- MnVO3 [P-1, triclinic], at T = 300 K: r2SCAN+U κ_L,a 8.8 W m⁻¹ K⁻¹, lattice thermal conductivity along the b axis 8.5 W m⁻¹ K⁻¹, lattice thermal conductivity along [001] 7.6 W m⁻¹ K⁻¹
- zircon (ZrSiO4), N_O–Al_Si pair: DFT (r2SCAN) (remark: the host may rearrange around Al_Si–N_O(+2)) metastable charge-state transition level (+/2+) referenced to the VBM 2.01 eV
- HfTiSe3Te [P21/m], neutral Cu interstitial, 24-atom cell: rVV10 density of states N(E) averaged over approximately E_F ± 0.4 eV 0.474 states/eV per atom
- Fm-3m HfO2(111) on R-3m GeSb2Te4(0001): r2SCAN+rVV10 with HSE06 band edges VBO (HfO2 − GeSb2Te4) -2.78 eV